Computed values

CrFe3O16V4 (No. 5) by r2SCAN+U => volume of the conventional unit cell 577.9 Å³, number of formula units Z 2
CuOScTe (No. 25) by DFT-PBEsol => cell volume 70.78 Å³, number of formula units Z 1
Ca2LaCu (P4mm) by DFT-r2SCAN => volume of the conventional unit cell (4 atoms) 129.7 Å³
Bi4HfO24PbSr10 (No. 2) by DFT-r2SCAN => volume of the unit cell (Z = 1) 602.4 Å³, volume per atom 15.06 Å³
CdPb2S2Te (No. 8) by MACE-MPA-0 (machine-learned potential) => volume of the unit cell 331.5 Å³, number of formula units Z 2, volume per atom 27.62 Å³
B5Sb8Sc3 (No. 156) by PBE+D3(BJ) => volume of the unit cell (Z = 1) 315.7 Å³
AlAs2Ti6 (No. 189) by DFT-r2SCAN => conventional cell volume 147.0 Å³, number of atoms in the cell 9
Sb3Sc10Si3 (No. 189) by DFT-r2SCAN => unit cell volume (16 atoms) 339.7 Å³
BeF2H2Mg (No. 5) by DFT-r2SCAN (remark: doubtful: two programs disagree under PBEsol) => volume of the unit cell (12 atoms) 177.2 Å³
AsCu2K4Sb (No. 38) by PET-OMat-S (machine-learned potential) => cell volume 495.5 Å³, number of formula units Z 2
As2Li4Sr (No. 166) by DFT-r2SCAN => unit cell volume (hexagonal axes, 21 atoms) 402.0 Å³
CrO6UY (No. 163) by r2SCAN+U => unit cell volume 237.2 Å³, number of atoms in the cell 18
GeS7Se3Ti4 (No. 156) by r2SCAN+rVV10 => unit cell volume 304.5 Å³, number of atoms in the cell 15, volume per atom 20.30 Å³
NbO4Rb4 (No. 12) by DFT-r2SCAN => unit cell volume (18 atoms) 417.8 Å³, volume per atom 23.21 Å³
CuF8Sr2 (No. 2) by DFT-r2SCAN => unit cell volume 150.4 Å³, number of atoms in the cell 11
TaMn4Al3 (P4/mmm) by DFT-r2SCAN => unit-cell volume (Z = 1) 115.5 Å³